First-principles data

| compound | space group | system | functional | remark | result |
|---|---|---|---|---|---|
| Cs2PoOF4 | Cmcm | - | r2SCAN shifted to the HSE06 gap + spin-orbit coupling | - | direct absorption onset at α = 1 μm⁻¹ 5.72 eV; calculated offset of the absorption onset above the band gap 0.00 eV; direct absorption onset at α = 10 μm⁻¹ 5.88 eV; coefficient of direct absorption for 589 nm light 0.00 per μm; ideal solar cell efficiency for a 0.5 μm thick absorber with direct absorption only 0.0 % |
| La4CuO7 | #12 | - | HSE06 | - | calculated band gap Eg 3.26 eV |
| PbCuAsO4 | P-1 | at 600 K | r2SCAN | - | cubic force at classical thermal amplitudes (% of harmonic) 24; percentage of the inverse lifetime of heat-carrying phonons due to four-phonon collisions 24; coherences' conductivity κC as a percentage of total lattice thermal conductivity 30 |
| La2SiAs | #63 | - | r2SCAN+rVV10 | - | real dielectric function ε1(633 nm) 7.5; imaginary dielectric function ε2(633 nm) 10 |
| CaCu2GaF8 | #12 | - | r2SCAN | has imaginary modes; may be too low, without LO-TO splitting | maximum phonon frequency 550 1/cm |
| CsLiAlF5 | #74 | - | the Bethe-Salpeter equation for an X-ray absorption spectrum (on r2SCAN's bands) | - | Bethe–Salpeter Li 1s photoabsorption cross section at the lowest-energy peak 7.60 Mb |
| TiTa2Rh3 | Cmmm | - | r2SCAN | - | magnitude of the Ti spin magnetic moment with spin-orbit coupling 0.15 Bohr magnetons; net spin moment with SOC 0.29 μB per formula unit |
| TlPuH2Cl8 | P-1 | - | HSE06 | - | calculated band gap Eg 1.76 eV |
| TiPdSi | Pnma | (001) surface, ending in Pd over Si | r2SCAN | - | workfunction 4.24 eV |
| La3CoGa3Sn2 | #189 | - | r2SCAN | - | Ga 4s electron count per atom (filled states) 1.2; gallium 4s band centre (filled states only, Fermi level at zero) -6.10 eV; Ga 4p electron count per atom (filled states) 2.0; gallium 4p band centre (filled states only, Fermi level at zero) -2.77 eV; Sn 5s electron count per atom (filled states) 1.3; tin 5s band centre (filled states only, Fermi level at zero) -7.17 eV |
| La2NiRuO6 | P21/c | (010) surface, 5.6 Å film | r2SCAN | - | largest on-site spin moment 1.563 Bohr magnetons |
| Ba5V5O14 | #12 | - | r2SCAN+U | - | formation energy relative to the convex hull 3 meV atom⁻¹; density ρ 5.53 g cm⁻³ |
| Ba2CdF6 | #139 | on the lattice of Ba2CoF6 | r2SCAN | - | mean nearest-neighbour distance 2.302 Å; mean distance d_avg of the 6 nearest atoms from the Cd site 2.097 Å |
| BaTm2Se4 | #62 | at 300 K | r2SCAN+rVV10 | - | frequency below which phonons contribute 50% of κL in 100 nm grains 51 1/cm; frequency below which phonons contribute 90% of κL in 100 nm grains 106 1/cm |
| Y3NiPd2 | #11 | - | r2SCAN | - | L* 78; colour parameter a* 0.00; yellowness (b*) 4; CIE 1976 a,b chroma 4 |
| KEuSiS4 | #4 | at 300 K | r2SCAN | - | κph ∥ a 1.0 W/m·K; κL along b 0.79 W/m·K; LTC along the c-axis 0.46 W/m·K |